Simulation summary

r²SCAN run on Tl2Ta2CS2 (R-3m, No. 166) finished: root-mean-square Fermi velocity = 8.41 10⁵ m/s, plasma frequency along a = 6.57 eV, plasma frequency along b = 6.57 eV, plasma frequency along c = 2.38 eV, mean plasma frequency within the layers in r2SCAN = 6.57 eV
r²SCAN run on Co3Nb2Ge (P63/mmc, No. 194) finished: root-mean-square Fermi velocity = 2.87 10⁵ m/s, plasma frequency along a = 2.44 eV, plasma frequency along b = 2.44 eV, plasma frequency along c = 4.05 eV